Simulation summary

| Formula | Symmetry | Case | Theory | Remark | Result |
|---|---|---|---|---|---|
| Zr(PO4)F | C2/c | Cl on O's site, site 8f at 0.16 0.01 0.41, in the growth that favours it most | r2SCAN with HSE06 band edges | - | charge-state +1 formation energy (E_F at the VB maximum) -2.48 eV; charge-state 0 formation energy (E_F at the VB maximum) 2.36 eV; charge-state -1 formation energy (E_F at the VB maximum) 6.67 eV |
| GaSbTe | Pnma | (100) surface | r2SCAN+rVV10 | - | E_surf 0.52 J/m^2 |
| MgGeSe3 | P21/m, #11 | - | r2SCAN+rVV10 | - | rate of change of the band gap with pressure 12.1 meV/GPa; calculated volume deformation potential of the band gap a_V -0.21 eV; calculated volume deformation potential of the minimum direct band gap -0.21 eV; bulk modulus of elasticity 17.2 GPa |
| SrP3 | C2/m, #12 | - | r²SCAN | - | mean net atomic charge of Sr from Bader analysis 1.47 e; mean net atomic charge of P from Bader analysis -0.49 e |
| Nb6InBi | Pm-3, #200 | - | r²SCAN | - | bare conduction-electron plasma energy E_p 3.27 eV; lowest plasmon energy 19.15 eV; −Re(ε)/Im(ε) at a wavelength of 633 nm 0.01; solar absorptivity of the opaque material 40 %; visible light transmission (VLT) through a 10 nm film 18 %; mean ε2 over 800–2500 nm (interband only, no Drude term) 45 |
| LiGdSiO4 | Pnma, #62 | - | r²SCAN | - | ΔE_f -3.10 eV atom⁻¹ |
| amorphous Al78Y22 oxide | - | - | r2SCAN with HSE06's shift | a learned potential made the glass | calculated E_Tauc 5.668 eV; n at 633 nm 1.729 |
| Tb3FeAlS7 | P63, #173 | - | r²SCAN | - | effective electron mass in the c direction 1.9 m_0 |
| A15 V3Sn | - | -1.5% axial strain in the [110] direction | PBEsol+DMFT | - | maximum long-time d-shell magnetic moment in the paramagnetic phase 0.401 μB; max. d-shell μ_inst 1.962 μB; mass enhancement m*/m 1.422 |
| La2GeAt2 | P-3m1, #164 | - | r2SCAN+rVV10 | - | ΔE_f -1.34 eV atom⁻¹ |
| chalcopyrite NaPN2 | I-42d | - | r²SCAN | - | Fröhlich α (electrons) 1.93; polaron binding energy for electrons 174 meV; effective mass of the electron polaron 1.3 m_0; effective longitudinal optical phonon frequency 86 meV |
| Cu3Al | Pm-3n, #223 | Pb_{Al} defect, 1 of 8 replaced | OFR2 | doubtful: it includes the strain energy of another functional's geometry | energy of substitution 1.47 eV |